Calculated properties

trigonal Ti2SnPtS8 (P3m1)
functional: HSE
theoretical bandgap: 0.9 eV

tetragonal ordered CdS0.4Se0.2Te0.4 (I-4m2)
functional: Stillinger-Weber (force field)
lowest zone-centre optic mode frequency (negative when imaginary): 50.23 cm^-1